* Li$_{3}$PaNp$_{3}$S$_{8}$ (#166): DFT (r2SCAN) E$_{f}$ -1.89 eV per atom